Simulation summary

Sr₂ZrTiO₆ (P4mm, No. 99) | PBEsol | mean electronic dielectric constant ε∞ 5.026 | direction-averaged n(0) 2.242 | extraordinary minus ordinary refractive index -0.083
HfO2 (P42/nmc) | PBE | mean electronic dielectric constant ε∞ 5.024; vs experimental value: HfO2 (phase not stated): electronic permittivity = 4 (from refractive index squared)
Rb4IF3 (Pm-3m) | LDA | mean electronic dielectric constant ε∞ 2.360 | direction-averaged n(0) 1.536 | extraordinary minus ordinary refractive index 0.000
cubic titanium dioxide (Fm3̄m, No. 225) | PBEsol | mean electronic dielectric constant ε∞ 10.03 | direction-averaged n(0) 3.167 | extraordinary minus ordinary refractive index 0.000; vs experimental value: TiO2 (phase not stated): refractive index = 2.71 (average index), size of the birefringence = 0.287 (single crystal); TiO2 (rutile, P42/mnm): electronic permittivity = 7.37 (weighted mean over directions)
InAl₂SbAs₂ (I4̄m2, No. 119) | PBEsol (remark: doubtful) | mean electronic dielectric constant ε∞ 12.72 | direction-averaged n(0) 3.567